Calculated properties

compound, symmetry, method, IPA birefringence Δn(0) in the static limit, long-wavelength refractive index (IPA)
triclinic Be2Si5H10, No. 2, "r²SCAN with independent particles and HSE06's gap, at long wavelengths", 0.374, 1.89